{"compound": "Dy₄Te₃S₄", "space_group": "C2/m, monoclinic", "system": "V_Te, Wyckoff 4i, at 0.37 0 0.63 in direct coordinates", "method": "hybrid DFT (HSE06)", "remark": "further charges may be stable; 4f levels left out", "(0/2+) transition level above the valence band [eV]": 0.32, "(0/2+) transition level below the conduction band [eV]": 1.75, "(2−/0) transition level above the valence band [eV]": 1.90, "(2−/0) transition level below the conduction band [eV]": 0.17}
{"compound": "MnHf₂B₂", "space_group": "P4/mbm, tetragonal", "method": "DFT (r2SCAN)", "density [g/cm3]": 11.71, "decomposition energy ΔEd (compound minus competing phases) [meV/atom]": 59, "crystal binding energy relative to isolated atoms [eV per atom]": 6.33, "density of states at the Fermi level [per eV per atom]": 0.28}